Pt$_2$GeSi (space group P2$_1$/m) was studied in SevenNet-0 (machine-learned potential), where its conventional cell volume equals 130.2 Å³ and its number of formula units Z equals 2.
Sb2SSeTe (space group R3m) was studied in rVV10, where its unit-cell volume (hexagonal axes, 15 atoms) equals 432.9 Å³.